DFT-LDA run on MgZrCu4 (#216) (remark: doubtful: it includes the strain energy of another functional's geometry) finished: formation enthalpy = -0.16 eV per atom